Simulation summary

Calculations on BaSrSnSe4 in Ama2 with r2SCAN+rVV10 yield a conduction-band density-of-states effective mass of 0.67 m0, an effective DOS Nc (T = 300 K) of 1.4e+19 cm^-3, an E_CB2 − E_CB1 of 0.16 eV, an effective mass of holes of 1.3 m0, a valence-band density-of-states effective mass of 1.8 m0 and an effective density of states in the valence band at 300 K of 6.2e+19 cm^-3.

Calculations on triclinic SrWN3 in P1 with r²SCAN yield a conduction-band density-of-states effective mass of 4.5 m0, an effective DOS Nc (T = 300 K) of 2.4e+20 cm^-3, an E_CB2 − E_CB1 of 1.27 eV, an effective mass of holes of 1.8 m0, a valence-band density-of-states effective mass of 5.1 m0 and an effective density of states in the valence band at 300 K of 2.9e+20 cm^-3.